First-principles data

Compound & Symmetry & System & Method & Remark & Formation energy [eV per atom] \\
\hline
indium gallium selenide (InGaSe2) & P3m1 & nanosheet, 1-layer & PBEsol+D3 & doubtful: it includes the strain energy of another functional's geometry & -0.44 \\